First-principles data

| Crystal | Space group | Functional | Density [g/cm³] | Energy above competing phases [meV/atom] | Cohesive energy [eV/atom] | States at Fermi level [per eV per atom] |
|---|---|---|---|---|---|---|
| Ac3RuIr2Sn3 | P-62m, no. 189 | r2SCAN meta-GGA | 11.40 | 21 | 5.21 | 0.63 |